cubic CaY6O6N2 [Fm-3m, No. 225] by r²SCAN => total magnetic moment per formula unit 0.00 μB
CuCdBS3 [C2221] by HSEsol => net magnetic moment 0.00 μB/formula unit
tetragonal ZrCo2Si2 [I4/mmm, No. 139] by revTPSS => total spin moment 0.00 μB/formula unit
beta1-K2ThF6 by r²SCAN => total magnetic moment per formula unit 0.00 μB
ZrAu2 [I4/mmm] by PBE => magnetic moment 0.13 μB per formula unit
CsGaSe2 [I-4] by PBE => net magnetic moment 0.00 μB per formula unit
tetragonal HfTaV4 [P4/mmm, No. 123] by r²SCAN => net magnetic moment per formula unit 0.00 μB
cubic Co3Ni [Pm-3m, No. 221] by r²SCAN => magnetic moment per formula unit 6.27 μB
orthorhombic Sc2NiGe6 [Cmmm, No. 65] by r²SCAN => net moment 0.00 μB per formula unit
trigonal CoNiAl [P3m1, No. 156] by r²SCAN (remark: another spin order may be lower) => net magnetic moment 2.31 μB/formula unit
trigonal Mn2Co2V2O9 [P-3c1, No. 165] by PBE+U (remark: another spin order may be lower) => total magnetic moment per formula unit 16.00 μB
tetragonal CaSnSe2 [P4/mmm, No. 123] by r2SCAN+rVV10 => total spin moment per formula unit 0.00 μB